Simulation summary

Ni2Pt(001) surface (space group C2/m), top layer half a plane of Ni, then Ni and Pt by r²SCAN → surface energy σ 2.3 J m-2
Al2GaN3(010) surface (space group Cc), 4.7 Å thick film by GGA-PBEsol → surface energy σ 2.3 J m-2
Hf3Co8Cu (space group R3m), (11-26) surface by r²SCAN → surface energy σ 2.5 J m-2
TiV5 (space group Cmmm), (100) surface, 6.5 Å film by HSE (remark: doubtful: it includes the strain energy of another functional's geometry) → surface energy σ 2.5 J m-2
CaCu3Mn3O12Ru(11-20) surface (space group R-3) by r²SCAN → surface energy σ 1.4 J m-2
PtSi2Y3Zn3(10-10) surface (space group P-62m), 5.9 Å thick film by r²SCAN → surface energy σ 1.5 J m-2
PdNiIn3 (space group P-3m1), (11-20) surface, 6.7 Å film by HSE (remark: doubtful: it includes the strain energy of another functional's geometry) → surface energy σ 1.0 J m-2
AgAlO2 (space group P63/mmc), (10-10) surface, 10.0 Å film by AM05 (remark: doubtful: it includes the strain energy of another functional's geometry) → surface energy σ 1.1 J m-2
B2Ru2Sm(010) surface (space group Fddd), top layer B, then SmRu2 by r²SCAN → surface energy σ 2.1 J m-2
Al5GaS12Zn4(110) surface (space group P1) by r²SCAN → surface energy σ 0.6 J m-2
CoFeLa2Si2(001) surface (space group P-4m2), top layer La, then Si by r²SCAN → surface energy σ 0.4 J m-2
Ba4NiP2(001) surface (space group I-42d), nonmagnetic calculation by r²SCAN (remark: may be polar) → surface energy σ 0.6 J m-2